compound & space group & method & phonon entropy at 50 K [J/(mol K)] & phonon entropy at 100 K [J/(mol K)] & phonon entropy at 200 K [J/(mol K)] & phonon entropy at 298 K [J/(mol K)] & phonon entropy at 600 K [J/(mol K)] & phonon entropy at 1000 K [J/(mol K)] & measured \\
\hline
VPtO$_4$ & I4$_1$md & r2SCAN & 3.6 & 17.4 & 55.8 & 93.0 & 179.4 & 251.4 & - \\
KPH$_2$S$_2$ & C2/c & r2SCAN & 31.2 & 70.2 & 123.0 & 159.6 & 237.6 & 303.0 & - \\
TaSbO$_5$ & C2/c & r2SCAN & 7.7 & 30.1 & 82.6 & 128.1 & 228.9 & 312.9 & - \\
PdGaCrO6 & P42nm & r2SCAN & 4.5 & 23.4 & 81.0 & 137.7 & 267.3 & 375.3 & - \\
face-centered cubic Au & - & r2SCAN & 11.2 & 24.7 & 40.8 & 50.6 & 67.9 & 80.6 & standard entropy 47.4 J/(mol K) (fcc, 298.15 K) \\
Y2GeSe4 & Fd-3m & r²SCAN+rVV10 & 41.3 & 111.3 & 213.5 & 279.3 & 399.0 & 487.9 & - \\
AuCdCsS$_2$ & Cmme & r²SCAN+rVV10 & 53.0 & 105.0 & 175.0 & 221.0 & 305.5 & 368.5 & - \\
OsCoBaO$_6$ & P312 & r²SCAN+U & 20.7 & 54.9 & 122.4 & 181.8 & 314.1 & 422.1 & - \\